DFT (r2SCAN) run on La2CuZnSi2 (P-6m2) finished: imaginary part of the interband dielectric function at 0.5 eV = 20, imaginary part of the interband dielectric function at 0.75 eV = 19, imaginary part of the interband dielectric function at 1 eV = 18, imaginary part of the interband dielectric function at 1.25 eV = 18, imaginary part of the interband dielectric function at 1.5 eV = 16, imaginary part of the interband dielectric function at 2 eV = 18